MACE-MPA-0 (machine-learned potential) run on ordered Sn₀.₂₅Ge₀.₇₅ in #186 finished: cell volume = 210.7 Å³, number of atoms in the cell = 8, volume per atom = 26.34 Å³
DFT-PBEsol run on NbWO₅ in #38 finished: cell volume = 187.9 Å³, number of formula units Z = 2
DFT-r2SCAN run on PuIr₂Si₂ in #129 (remark: not the ground state) finished: unit cell volume (10 atoms) = 168.4 Å³
DFT-r2SCAN run on Ag4CdSi2S7 in Cc finished: conventional cell volume (Z = 4) = 1219 Å³